First-principles data

## cubic CuInK₂Cl₆ in Fm3̄m, No. 225
MACE-MPA-0 (machine-learned potential) results
cell volume (Z = 4): 1053 Å³